Computed values

Formula	Space group	Theory	Result
F₂₃H₆Li₆O₃V₃Zn	#146	hybrid DFT (HSE06)	unit-cell volume (hexagonal axes) 3242 Å³; number of atoms in the cell 126
InLaMgSr	#99	DFT (r2SCAN)	unit cell volume (Z = 1) 132.8 Å³; volume per atom 33.20 Å³
Mg2Zn2S3Se	R-3m	DFT (r2SCAN)	unit cell volume (hexagonal axes) 420.7 Å³; number of formula units Z 3; volume per atom 17.53 Å³
MnWSiS6	P3m1	r²SCAN+rVV10	cell volume V (9 atoms) 164.2 Å³
Ag₂HfRb₂S₄	#21	MACE-MPA-0 (machine-learned potential)	unit cell volume (18 atoms) 522.3 Å³
CTa	#189	optB86b-vdW	unit cell volume (6 atoms) 72.76 Å³; volume per atom 12.13 Å³
ScGa2Al3N6	Cm	DFT-PBE	unit cell volume (24 atoms) 279.2 Å³
HfZrPd2Ge2	Pmn21	GAM	volume of the unit cell 205.4 Å³; number of atoms in the cell 12
face-centered cubic Pt	-	DFT-PBE	conventional cell volume 62.62 Å³; number of atoms in the cell 4
Al₂CoNb	#123	DFT (r2SCAN)	unit cell volume (Z = 1) 56.00 Å³
NbO₂	#160	HSE06+D3(BJ)	unit cell volume (hexagonal axes, 9 atoms) 106.1 Å³; volume per atom 11.78 Å³
Al2S3	Cm	hybrid DFT (HSE06)	unit cell volume 483.8 Å³; number of atoms in the cell 20